Computed values

Crystal	Space group	Method	Remark	Result
B1 NbC	-	MEAM (force field)	-	unit cell volume (8 atoms) 94.82 Å³
D019 YAl₃	P6₃/mmc, #194	PET-OMat-S (machine-learned potential)	-	volume of the conventional unit cell 157.9 Å³; number of atoms in the cell 8
Ba₂Sr₂Au₄As₃P	C2, #5	r²SCAN	-	unit-cell volume 624.5 Å³; number of formula units Z 2
Mg₃S₂Te	P6₃mc, #186	r²SCAN	-	unit-cell volume (Z = 2) 310.9 Å³
VTaP₂	Imm2, #44	PBEsol	-	cell volume (Z = 2) 113.7 Å³; volume per atom 14.22 Å³
Cu₃VO₆	P-1, #2	HSE06	-	unit-cell volume 246.2 Å³; number of formula units Z 2
AlNbO4	P2/c	r²SCAN	-	unit cell volume (Z = 2) 120.4 Å³
GeNbSbO₅	P1, #1	r²SCAN+rVV10	-	unit cell volume 1048 Å³; number of formula units Z 10
Ni4GaSi7	Cm	r²SCAN	-	volume of the conventional unit cell 307.0 Å³; number of atoms in the cell 24
Y4AuCd	P4/mmm	PBEsol	-	unit-cell volume (6 atoms) 158.0 Å³
LaPb₃	Pm-3m, #221	MACE-MPA-0 (machine-learned potential)	-	conventional cell volume 121.9 Å³; number of formula units Z 1
ω-Ta	-	EAM (force field)	-	volume of the conventional unit cell 53.89 Å³; number of atoms in the cell 3
Ga₄PN₃	Cm, #8	PBEsol	doubtful: it relaxed to a cell whose proportions differ from the given one's by over 8%	cell volume (16 atoms) 218.7 Å³
Ti₄Pd₃Au	Pm, #6	r²SCAN+D3(BJ)-ATM	-	conventional cell volume (8 atoms) 125.8 Å³; volume per atom 15.72 Å³
Nb₂Ni₃RhAl₆	I4mm, #107	r²SCAN	-	cell volume V 327.2 Å³; number of formula units Z 2; volume per atom 13.63 Å³
W₂CSi	P-6m2, #187	PET-MAD-S 1.6 (machine-learned potential)	-	volume of the unit cell 50.00 Å³; number of formula units Z 1
RuNiGeSi	P2₁, #4	SevenNet-0 (machine-learned potential)	-	volume of the unit cell (Z = 2) 107.2 Å³; volume per atom 13.40 Å³
wurtzite BeTe	-	PBE	-	cell volume V (4 atoms) 90.81 Å³; volume per atom 22.70 Å³
Hf₃Sn	Pm-3m, #221	SevenNet-0 (machine-learned potential)	-	unit cell volume (Z = 1) 87.46 Å³
InGaSe	P3m1	r²SCAN+rVV10	-	volume of the unit cell 70.65 Å³; number of atoms in the cell 3; volume per atom 23.55 Å³
AgB	R-3m, #166	PBEsol	-	cell volume (hexagonal axes) 142.7 Å³; number of formula units Z 6
hexagonal TiB₂	-	r²SCAN+rVV10	-	unit-cell volume 25.44 Å³; number of atoms in the cell 3
GeSi₄	Cm, #8	PBE	-	volume of the unit cell 420.1 Å³; number of atoms in the cell 20; volume per atom 21.00 Å³
In₂SMoO₈	Cmmm, #65	r²SCAN	-	cell volume 263.9 Å³; number of formula units Z 2